When n-type conduction in ZnGa2TeSe3 (space group P1, No. 1) is calculated with r²SCAN + SOC, the maximum S²σ/τ at 300 K for abs(S) ≥ 100 μV/K is 3.3 ×10¹⁰ W/(m K² s), the maximum S²σ/τ at 600 K for abs(S) ≥ 100 μV/K is 12 ×10¹⁰ W/(m K² s) and the maximum S²σ/τ at 900 K for abs(S) ≥ 100 μV/K is 36 ×10¹⁰ W/(m K² s).